| formula | space group | method | total magnetic moment per formula unit [μB] |
|---|---|---|---|
| β-Li3PO4 | - | r2SCAN | 0.00 |
| Ti2Ru3IrCo2 | Pmm2, orthorhombic | PBEsol | 0.18 |